Calculated properties

## F2 O3 Sr4 (space group No. 12)
DFT (PBEsol) results
remark: doubtful
hole conductivity effective mass (directional harmonic mean): 2.054 m₀

## Mg2SnSiN4 (space group Cm), 1 + 1 superlattice
DFT (PBEsol) results
remark: doubtful
hole conductivity effective mass (directional harmonic mean): 1.598 m₀

## double perovskite Ba₂ZnWO₆, cell parameters taken from Sr₂ZnWO₆
DFT (r2SCAN) results
remark: doubtful
hole conductivity effective mass (directional harmonic mean): 0.764 m₀

## H4 Li4 O1 S3 (space group No. 6)
DFT (LDA) results
hole conductivity effective mass (directional harmonic mean): 0.862 m₀

## Hg2 I1 N1 (space group No. 194), cell parameters taken from Hg₂NBr
DFT (r2SCAN) results
hole conductivity effective mass (directional harmonic mean): 0.563 m₀

## C18H10Cl2O2S2 (space group P-1), at 1 GPa
rVV10 results
remark: doubtful
hole conductivity effective mass (directional harmonic mean): 4.139 m₀

## tetragonal PbO, [100]–[001] shear strain: +4.5%
rVV10 results
hole conductivity effective mass (directional harmonic mean): 3.077 m₀
E(ε) − E(0): 2.295 meV per atom
shear stress: 0.784 GPa

## Mg4 O8 Sn1 Zr1 (space group No. 10)
DFT (PBEsol) results
remark: doubtful
hole conductivity effective mass (directional harmonic mean): 1.449 m₀

## half-Heusler TiPtGe (space group F-43m), +0.75% uniaxial strain along [110]
DFT (LDA) results
hole conductivity effective mass (directional harmonic mean): 0.668 m₀
E(ε) − E(0): 0.532 meV per atom
axial stress under uniaxial loading (tensile positive): 1.391 GPa

## ordered AgIn₀.₂₅Ga₀.₂₅Al₀.₅S₂ (space group No. 38)
DFT (PBEsol) results
remark: doubtful
hole conductivity effective mass (directional harmonic mean): 0.424 m₀

## Ge1 Hg3 O4 (space group No. 1), biaxially strained by -0.75% in the (100) plane
r2SCAN+D3(BJ) results
remark: doubtful
hole conductivity effective mass (directional harmonic mean): 1.156 m₀

## ordered In₀.₂₅Al₀.₇₅P₀.₇₅Sb₀.₂₅ (space group No. 25), +1% uniaxial deformation along [001]
DFT (r2SCAN) results
remark: doubtful
hole conductivity effective mass (directional harmonic mean): 0.286 m₀

## Bi1 Co1 S3 (space group No. 12)
r2SCAN+rVV10 results
remark: doubtful
hole conductivity effective mass (directional harmonic mean): 1.377 m₀

## BaCa3Au2O4Cl2 (space group Pm)
DFT (r2SCAN) results
hole conductivity effective mass (directional harmonic mean): 3.186 m₀
polycrystalline shear modulus in the Voigt-Reuss-Hill approximation: 19.90 GPa
aggregate Young's modulus Y (VRH): 53.42 GPa
E_mix (ref. Ba₂AuO₂Cl and Ca₂AuO₂Cl, both R3̄m): 30.97 meV per atom
Poisson's ratio (Hill): 0.343
aggregate compressional wave velocity VP: 3.954 km/s

## ordered RbKSe₀.₇₅S₀.₂₅ (space group No. 6)
DFT (r2SCAN) results
hole conductivity effective mass (directional harmonic mean): 1.670 m₀
max. Γ phonon freq. (computed cell): 181.9 cm⁻¹
E_mix (ref. RbKS and RbKSe, both Pnma): 1.846 meV per atom

## Ba5 S6 Sr1 (space group No. 12)
r2SCAN+D3(BJ)-ATM results
hole conductivity effective mass (directional harmonic mean): 0.613 m₀

## O6 Th1 Ti1 Zr1 (space group No. 8), -1.6% uniaxial deformation along [100]
r2SCAN+rVV10 results
hole conductivity effective mass (directional harmonic mean): 1.542 m₀
E(ε) − E(0): 1.620 meV per atom
axial stress under uniaxial loading (tensile positive): -2.322 GPa

## 2H-InAgO2 (space group P63/mmc)
WC results
remark: doubtful: the gap is so narrow that the bands may be inverted
hole conductivity effective mass (directional harmonic mean): 1.205 m₀

## ordered In₂GeTe₀.₅S₀.₅ (space group No. 82)
HISS+SOC results
hole conductivity effective mass (directional harmonic mean): 0.121 m₀
E_mix (ref. In₂GeTe and In₂GeS, both I4̄2d): 18.57 meV per atom

## Be2 Cd2 Mg1 Te5 (space group No. 119)
DFT (PBEsol) results
hole conductivity effective mass (directional harmonic mean): 0.288 m₀
polycrystalline shear modulus in the Voigt-Reuss-Hill approximation: 18.61 GPa
aggregate Young's modulus Y (VRH): 49.25 GPa
elastic stiffness coefficient c11: 75.52 GPa
elastic stiffness coefficient c12: 23.09 GPa

## Ag2 Cd1 Se2 Si1 Te2 (space group No. 5)
DFT (LDA) results
remark: doubtful: the gap is so narrow that the bands may be inverted
hole conductivity effective mass (directional harmonic mean): 0.264 m₀

## ordered Cs₀.₅Na₀.₅MgSb₀.₅As₀.₅ (space group No. 44)
DFT (r2SCAN) results
hole conductivity effective mass (directional harmonic mean): 0.580 m₀
max. Γ phonon freq. (computed cell): 329.2 cm⁻¹
E_mix (ref. CsNaMg₂Sb₂ and CsNaMg₂As₂, both P4mm): 6.742 meV per atom

## Sr2BiTaO6 (space group R-3)
DFT (PBEsol) results
hole conductivity effective mass (directional harmonic mean): 0.475 m₀
polycrystalline shear modulus in the Voigt-Reuss-Hill approximation: 39.27 GPa
aggregate Young's modulus Y (VRH): 107.1 GPa
elastic stiffness coefficient c11: 232.3 GPa
elastic stiffness coefficient c12: 119.2 GPa
elastic stiffness coefficient c13: 78.97 GPa

## Lu4AlSiNO8 (space group P21/c)
DFT (r2SCAN) results
remark: doubtful
hole conductivity effective mass (directional harmonic mean): 3.943 m₀

## Cd1 Cl1 Li1 Se1 (space group No. 160)
DFT (PBEsol) results
remark: doubtful
hole conductivity effective mass (directional harmonic mean): 0.336 m₀

## Al3 As1 Ga4 P6 (space group No. 160), biaxially strained by -0.5% in the (101̄0) plane
DFT (PBEsol) results
hole conductivity effective mass (directional harmonic mean): 0.327 m₀
E(ε) − E(0): 0.610 meV per atom
⟨σ∥⟩ (tension positive): -0.865 GPa

## Hf2 La1 Na1 O6 (space group No. 123)
DFT (r2SCAN) results
remark: doubtful
hole conductivity effective mass (directional harmonic mean): 1.599 m₀

## In1 La1 N3 Sc1 (space group No. 44)
r2SCAN+rVV10 results
hole conductivity effective mass (directional harmonic mean): 0.650 m₀

## As1 Ba1 K1 (space group No. 216)
hybrid DFT (HSE06) results
remark: doubtful
hole conductivity effective mass (directional harmonic mean): 1.183 m₀

## ordered In₀.₅Ga₀.₅BN₂ (space group No. 121)
TASK results
hole conductivity effective mass (directional harmonic mean): 0.486 m₀

## Sb1 Se3 Tl3 (space group No. 160)
DFT (PBEsol) results
hole conductivity effective mass (directional harmonic mean): 0.300 m₀
polycrystalline shear modulus in the Voigt-Reuss-Hill approximation: 8.88 GPa
aggregate Young's modulus Y (VRH): 23.58 GPa
elastic stiffness coefficient c11: 36.78 GPa
elastic stiffness coefficient c12: 13.42 GPa

## C₁₃H₁₂N₂O₂ (space group No. 2), biaxially strained by +1.6% in the (001) plane
DFT (LDA) results
hole conductivity effective mass (directional harmonic mean): 5.309 m₀